According to r²SCAN, Sc3IrIn2Al3 (space group P-62m, no. 189) has an absorptive part of the interband relative permittivity at 0.5 eV of 51, an absorptive part of the interband relative permittivity at 0.75 eV of 32, an absorptive part of the interband relative permittivity at 1 eV of 23, an absorptive part of the interband relative permittivity at 1.25 eV of 20, an absorptive part of the interband relative permittivity at 1.5 eV of 21 and an absorptive part of the interband relative permittivity at 2 eV of 20. According to r²SCAN, LaIr4Ga6 (space group P-6m2) has an absorptive part of the interband relative permittivity at 3 eV of 12 and an absorptive part of the interband relative permittivity at 5 eV of 9.7. According to r²SCAN, HfTaGa (space group Ima2) has an absorptive part of the interband relative permittivity at 3 eV of 16 and an absorptive part of the interband relative permittivity at 5 eV of 8.7. According to r²SCAN, Mn6Ni16As7 (space group Fm-3m, no. 225) has an absorptive part of the interband relative permittivity at 3 eV of 13 and an absorptive part of the interband relative permittivity at 5 eV of 6.2. At the r²SCAN level, Pd5In (space group C2/m, no. 12) shows an absorptive part of the interband relative permittivity at 0.5 eV of 87, an absorptive part of the interband relative permittivity at 0.75 eV of 56, an absorptive part of the interband relative permittivity at 1 eV of 38, an absorptive part of the interband relative permittivity at 1.25 eV of 30, an absorptive part of the interband relative permittivity at 1.5 eV of 24 and an absorptive part of the interband relative permittivity at 2 eV of 17. At the r²SCAN level, BaCu6Sn2 (space group P4/mmm) shows an absorptive part of the interband relative permittivity at 3 eV of 7.7 and an absorptive part of the interband relative permittivity at 5 eV of 5.5. At the r²SCAN level, Mn3GaC (space group Pm-3m, no. 221) shows an absorptive part of the interband relative permittivity at 3 eV of 13 and an absorptive part of the interband relative permittivity at 5 eV of 9.8. At the r²SCAN level, NbPt12Al3 (space group P4/mmm, no. 123) shows an absorptive part of the interband relative permittivity at 3 eV of 20 and an absorptive part of the interband relative permittivity at 5 eV of 6.4. At the r²SCAN level, Ca2Ir2GaSn3 (space group Cm) shows an absorptive part of the interband relative permittivity at 0.5 eV of 36, an absorptive part of the interband relative permittivity at 0.75 eV of 36, an absorptive part of the interband relative permittivity at 1 eV of 22, an absorptive part of the interband relative permittivity at 1.25 eV of 16, an absorptive part of the interband relative permittivity at 1.5 eV of 19 and an absorptive part of the interband relative permittivity at 2 eV of 13. At the r²SCAN level, Ir4Ag2B3 (space group Amm2, no. 38) shows an absorptive part of the interband relative permittivity at 3 eV of 17 and an absorptive part of the interband relative permittivity at 5 eV of 9.0. At the r²SCAN level, Ca2Zn5Al3 (space group Ibam, no. 72) shows an absorptive part of the interband relative permittivity at 3 eV of 16 and an absorptive part of the interband relative permittivity at 5 eV of 4.6. At the r²SCAN level, CaPd4GaSn2 (space group R-3m) shows an absorptive part of the interband relative permittivity at 0.5 eV of 45, an absorptive part of the interband relative permittivity at 0.75 eV of 22, an absorptive part of the interband relative permittivity at 1 eV of 17, an absorptive part of the interband relative permittivity at 1.25 eV of 13, an absorptive part of the interband relative permittivity at 1.5 eV of 13 and an absorptive part of the interband relative permittivity at 2 eV of 11. At the r²SCAN level, La2Ag2In (space group P4/mbm, no. 127) shows an absorptive part of the interband relative permittivity at 3 eV of 11 and an absorptive part of the interband relative permittivity at 5 eV of 4.3. At the r²SCAN level, SrCa2Pd3Pt6 (space group R-3m, no. 166) shows an absorptive part of the interband relative permittivity at 0.5 eV of 67, an absorptive part of the interband relative permittivity at 0.75 eV of 50, an absorptive part of the interband relative permittivity at 1 eV of 45, an absorptive part of the interband relative permittivity at 1.25 eV of 28, an absorptive part of the interband relative permittivity at 1.5 eV of 32 and an absorptive part of the interband relative permittivity at 2 eV of 23. At the r²SCAN level, ordered W0.5Mo0.5C (space group Imm2, no. 44) shows an absorptive part of the interband relative permittivity at 3 eV of 21 and an absorptive part of the interband relative permittivity at 5 eV of 13. According to r²SCAN, Sc4GeAs2Se (space group P2/m) has an absorptive part of the interband relative permittivity at 3 eV of 12 and an absorptive part of the interband relative permittivity at 5 eV of 7.8. At the r²SCAN level, MgPd9Bi2 (space group P4/mmm) shows an absorptive part of the interband relative permittivity at 0.5 eV of 44, an absorptive part of the interband relative permittivity at 0.75 eV of 59, an absorptive part of the interband relative permittivity at 1 eV of 56, an absorptive part of the interband relative permittivity at 1.25 eV of 42, an absorptive part of the interband relative permittivity at 1.5 eV of 41 and an absorptive part of the interband relative permittivity at 2 eV of 36. At the r²SCAN level, TiPd2Au3 (space group P21/m) shows an absorptive part of the interband relative permittivity at 0.5 eV of 63, an absorptive part of the interband relative permittivity at 0.75 eV of 52, an absorptive part of the interband relative permittivity at 1 eV of 40, an absorptive part of the interband relative permittivity at 1.25 eV of 31, an absorptive part of the interband relative permittivity at 1.5 eV of 28 and an absorptive part of the interband relative permittivity at 2 eV of 36. According to r²SCAN, Mg3Au4 (space group I4/mmm) has an absorptive part of the interband relative permittivity at 3 eV of 3.5 and an absorptive part of the interband relative permittivity at 5 eV of 4.0. According to r²SCAN, ScZn2Ge (space group P4/mmm) has an absorptive part of the interband relative permittivity at 3 eV of 13 and an absorptive part of the interband relative permittivity at 5 eV of 9.8. At the r2SCAN+rVV10 level, CaInBi (space group Cmcm, no. 63) shows an absorptive part of the interband relative permittivity at 0.5 eV of 3.7, an absorptive part of the interband relative permittivity at 0.75 eV of 3.7, an absorptive part of the interband relative permittivity at 1 eV of 4.5, an absorptive part of the interband relative permittivity at 1.25 eV of 6.9, an absorptive part of the interband relative permittivity at 1.5 eV of 6.6 and an absorptive part of the interband relative permittivity at 2 eV of 13. At the r²SCAN level, Pd4BiSe (space group Imma, no. 74) shows an absorptive part of the interband relative permittivity at 0.5 eV of 69, an absorptive part of the interband relative permittivity at 0.75 eV of 56, an absorptive part of the interband relative permittivity at 1 eV of 36, an absorptive part of the interband relative permittivity at 1.25 eV of 26, an absorptive part of the interband relative permittivity at 1.5 eV of 24 and an absorptive part of the interband relative permittivity at 2 eV of 18. According to r²SCAN, PdPt6Zn2 (space group C2/m, no. 12) has an absorptive part of the interband relative permittivity at 3 eV of 12 and an absorptive part of the interband relative permittivity at 5 eV of 5.6. According to r²SCAN, Fe6CoSi (space group P4/mmm) has an absorptive part of the interband relative permittivity at 0.5 eV of 53, an absorptive part of the interband relative permittivity at 0.75 eV of 36, an absorptive part of the interband relative permittivity at 1 eV of 43, an absorptive part of the interband relative permittivity at 1.25 eV of 40, an absorptive part of the interband relative permittivity at 1.5 eV of 24 and an absorptive part of the interband relative permittivity at 2 eV of 21.